Calculated properties

According to DFT-LDA, VTe$_{2}$ (P6$_{3}$mc) ((0001)-plane biaxial strain: +2.25%) has a net magnetization of 0.18 μB per atom.
At the DFT (PBEsol) level, SrVNO$_{2}$ (Ima2) (remark: without LO-TO splitting) shows a highest-frequency Γ mode without LO–TO splitting of 947 cm⁻¹.
At the r²SCAN with HSE06 band edges level, a Nb-for-Hf substitution in HfW$_{2}$O$_{8}$ (P2$_{1}$3) (remark: further charges may be stable) shows an emission FWHM at 300 K for hole capture in charge state 0 of 0.63 eV.
At the r²SCAN+rVV10 with HSE06 band edges level, a H interstitial in CdZnSe$_{2}$ (P3m1) (at the chemical potential limit most favorable to the defect) shows a formation energy ΔE$_{f}$ with the Fermi level at the center of the bandgap of 1.66 eV.
At the MACE-MPA-0 (machine-learned potential) level, Cs$_{2}$CdSnTeSe$_{3}$ (Cm) shows a softest optical mode frequency at q = 0 (negative if unstable) of 20.91 cm⁻¹.
According to r2SCAN meta-GGA, NiAl$_{12}$ (Im-3) has an electric field gradient (EFG) V$_{zz}$ at nickel nuclei of 0.00 ×10²¹ V/m², an electric field gradient (EFG) V$_{zz}$ at aluminum nuclei of 0.40 ×10²¹ V/m², an EFG asymmetry parameter η at the Al site of 0.66, an Al quadrupolar coupling constant C$_{Q}$ (absolute value) of 1.42 MHz and a highest ν$_{NQR}$(Al) of 0.399 MHz.
According to r2SCAN meta-GGA, Mg$_{3}$Ru (Pmmn) has an absorption cross section per particle volume (C$_{abs}$/V) for a small sphere immersed in water, 400 to 700 nm of 16 μm²/μm³ and an absorption cross section per particle volume (C$_{abs}$/V) for a small sphere immersed in water, 700 to 1350 nm of 4.9 μm²/μm³.
At the r²SCAN+rVV10 level, Y2SiTe (R-3m) shows a N_4d(E$_{F}$) of Y in states/(eV·Y atom) of 0.14, a N_3p(E$_{F}$) of Si in states/(eV·Si atom) of 0.13, a N_5s(E$_{F}$) of Te in states/(eV·Te atom) of 0.001 and a N_5p(E$_{F}$) of Te in states/(eV·Te atom) of 0.058.
At the HSE06 + SOC level, conduction electrons in Na$_{2}$Cd(SO$_{4}$)$_{2}$ (C2/c) shows a maximum PF/τ at 300 K of 3.1 ×10¹⁰ W/(m K² s), a maximum PF/τ at 600 K of 8.5 ×10¹⁰ W/(m K² s) and a maximum PF/τ at 900 K of 15 ×10¹⁰ W/(m K² s).
At the DFT-LDA level, ZnCd$_{2}$SeTe$_{2}$ (P3m1) shows a shear modulus (VRH average) of 16.17 GPa, an E$_{Hill}$ of 43.81 GPa, a C$_{11}$ of 71.45 GPa, a C$_{12}$ of 37.71 GPa, a C$_{13}$ of 36.55 GPa and a C$_{33}$ of 88.82 GPa.
At the HSE06 hybrid DFT level, NaSr$_{2}$CmTi$_{4}$O$_{12}$ (P-42m) shows a theoretical smallest valence-to-conduction band separation at the same k-point of 3.40 eV and a theoretical energy gap including spin-orbit interaction of 3.19 eV.
According to HSE06 hybrid DFT, BeHg$_{4}$Se$_{5}$ (I-4) has a theoretical smallest valence-to-conduction band gap at the same k-point of 0.583 eV.